Simulation summary

According to r2SCAN, PbZrO4 (Cmmm) has a ρ_calc of 7.45 g/cm^3, an energy above the lowest-energy combination of other phases of 38 meV per atom and an E_coh per atom of 5.63 eV per atom.
According to r2SCAN, Mo2Fe21B6 (Fm-3m) has a Vzz(Mo) of 0.00 ×10²¹ V/m², a Vzz(B) of 0.35 ×10²¹ V/m², an asymmetry parameter of the electric field gradient at B of 0.00, a B quadrupolar coupling magnitude of 0.348 MHz and a highest nuclear quadrupole resonance frequency of boron of 0.174 MHz.
At the r2SCAN level, NaYGe2O6 (C2/c) shows an electron effective mass me* at 8° from c of 0.39 mₑ, an effective electron mass at 8° to the a* axis of 0.47 mₑ and an electron effective mass along b of 0.53 mₑ.
According to HSE06, Ti4PdAg (Cmmm) has a cell volume per atom of 16.5 Å3/atom.
At the HSE06 level, BaAgS2 (Cmcm) shows a cell volume per atom of 26.5 Å3/atom.
According to r²SCAN+rVV10, ThGe(100) deposited on YGa2(10-11) has a work of separation of 1.80 J/m^2, a minimum atom–atom distance between film and substrate of 2.48 Å and an interfacial contact potential of -0.30 eV.
According to r2SCAN, Fe6RhPt (P4/mmm) has a mean net atomic charge of Fe from Bader analysis of 0.33 e, a mean net atomic charge of Rh from Bader analysis of -0.76 e and a mean net atomic charge of Pt from Bader analysis of -1.23 e.
According to r2SCAN, AgPd2F5 (C2/m) (remark: elastically unstable) has an elastic stiffness constant C44 of 2.1 GPa, an elastic stiffness constant C55 of 10.9 GPa, an elastic stiffness constant C66 of 13.9 GPa, an elastic stiffness constant C15 of 5.8 GPa, an elastic stiffness constant C25 of -4.4 GPa and an elastic stiffness constant C35 of -5.2 GPa.
At the r2SCAN level, Y2CoVN4 (P-1) shows a maximum on-site magnetic moment of 1.50 Bohr magnetons, a magnetisation μ0M of 0.00 T, an absolute value of the spin polarization at EF of 0.00 % and an energy of the lowest non-ferromagnetic order relative to the ferromagnetic state of -29 meV per magnetic atom.
At the r2SCAN level, RuNi5Cu2 (P-6m2) shows an a of 2.526 Å, a c-axis length of 16.50 Å, a ρ_calc of 9.500 g/cm^3, an avg. NN distance rNN of 2.477 Å, a shortest Ni–X distance (X in the first shell) of 2.442 Å and a largest Ni–ligand distance in the first coordination shell of 2.527 Å.
According to r²SCAN+rVV10, the Mg(10-10)–monolayer WSe2 interface has a work per unit area to rigidly separate the interface of 0.439 J/m^2, a height of the monolayer above the substrate surface of 2.74 Å and a contact work function of 3.73 eV.
At the r2SCAN level, Li15MgCd4 (P4/mmm) shows a number of interstitial electrons per formula unit of 0.26.
At the CAM-B3LYP level, Rb2AuBr (Cmcm) (with the lattice vectors of Rb2AuCl) shows a frequency of the lowest Γ-point optical mode (negative values denote imaginary frequencies) of 17.74 1/cm.
At the LAK level, CoMg (Pm-3m) shows a ΔHf of 0.27 eV per atom.
At the r2SCAN level, RbHB2P2O9 (P2_1/c) shows a Rb 4p electron count per atom (filled states) of 6.0, a centroid of the occupied Rb 4p PDOS (E_VBM = 0) of -8.19 eV, a H 1s electron count per atom (filled states) of 0.4, a centroid of the occupied H 1s PDOS (E_VBM = 0) of -7.71 eV, a B 2p electron count per atom (filled states) of 1.1 and a centroid of the occupied B 2p PDOS (E_VBM = 0) of -6.25 eV.
At the r²SCAN+rVV10 level, TlSbP2Se6 (P2_1) shows a ρ_calc of 5.29 g/cm^3, an energy above the lowest-energy combination of other phases of -18 meV per atom and an E_coh per atom of 3.11 eV per atom.
At the r2SCAN level, ScWB3 (Cmcm) shows a magnetic moment per atom of 0.00 Bohr magnetons per atom.
According to r²SCAN+rVV10, CaSnF6(01-12) deposited on Ba2TiO4(001) has a work of separation of 0.59 J/m^2, a minimum atom–atom distance between film and substrate of 2.21 Å and an interface dipole of 1.76 eV.
At the r2SCAN level, In2Zr2TiS6 (C2/m) shows an In 5s electron count per atom (filled states) of 1.7, an EF-referenced center of mass of the occupied In 5s partial DOS of -4.14 eV, an In 5p electron count per atom (filled states) of 1.0, a Zr 4d electron count per atom (filled states) of 2.7, a Ti 3d electron count per atom (filled states) of 2.7 and an EF-referenced center of mass of the occupied Ti 3d partial DOS of -2.64 eV.
According to PBEsol, the neutral Ge vacancy (VGe) (site 1 of 3) in Ir5Ge7 (I4mm) (supercell of 36 atoms, under germanium-rich conditions) has an E_f of 2.72 eV.
According to r²SCAN with HSE06 band edges, Al on Zn's site in ZnGa2GeN4 (I-42m) (in equilibrium with the phases into which the crystal would decompose) has a formation energy for EF in the middle of the band gap of -0.20 eV.
At the LMBJ level, chalcopyrite copper aluminum sulfide (biaxially strained by +3% in the (110) plane, cell otherwise fixed) shows a calculated min. direct gap of 2.133 eV. Experimentally, unstrained CuAlS2 (chalcopyrite, I-42d) has a band gap of 3.5 eV (direct).
At the r²SCAN with HSE06 band edges level, Ta in an interstitial position (Ta(i)) in monoclinic hafnium dioxide shows a transition level ε(+4/+5) measured from the VBM of 2.14 eV, a transition level ε(+4/+5) measured down from the CBM of 3.55 eV, a transition level ε(+3/+4) measured from the VBM of 2.96 eV, a transition level ε(+3/+4) measured down from the CBM of 2.72 eV, a transition level ε(+2/+3) measured from the VBM of 3.23 eV and a transition level ε(+2/+3) measured down from the CBM of 2.45 eV.
According to r2SCAN, PmTb4N5 (I4/m) has an electron band mass of 0.17 mₑ.
At the r²SCAN+U+rVV10 level, vanadia (C2/m) shows a ρ_calc of 3.49 g/cm^3 and an energy above the lowest-energy combination of other phases of 13 meV per atom. Experimentally, V2O5 (Pmmn) has a density of 3.36 g/cm³ (293 K).
At the r2SCAN level, Ni3Pd2AuSe8 (R3m) shows a m(Ni) of 0.48 Bohr magnetons.
According to r²SCAN+rVV10 shifted to the HSE06 gap, CsH2ICl8 (P-1) has a long-wavelength limit of the optical refractive index n∞ of 2.08, a high-frequency dielectric constant of 4.33, an optical constant n at 589 nm of 2.25, a birefringence Δn at long wavelengths of 0.045, an optical birefringence at 589 nm of 0.042 and an Abbe number of 6.8.
At the r²SCAN+rVV10 level, amorphous (Nb0.5Ta0.5)2O5 (remark: a learned potential made the glass) shows a density d of 5.82 g/cm^3.
At the r²SCAN+rVV10 level, CuC2S2O6F6 (P-1) shows an average phonon frequency of the Cu atoms of 195 1/cm, an average phonon frequency of the C atoms of 965 1/cm, an average phonon frequency of the S atoms of 669 1/cm, an average phonon frequency of the O atoms of 512 1/cm and an average phonon frequency of the F atoms of 378 1/cm.
According to r²SCAN+rVV10, La2Se3 (Pnma) has an electron band mass of 0.57 mₑ.
At the r²SCAN+rVV10 level, BeS(110) deposited on RuAs2(010), fit 2 shows a work of separation of 0.312 J/m^2, a minimum atom–atom distance between film and substrate of 2.21 Å and an interface dipole of -0.285 eV.
At the r2SCAN level, La2Rh2Zn (Immm) shows a shortest Rh–Zn bond length of 2.63 Å and a shortest La–Rh bond length of 2.95 Å.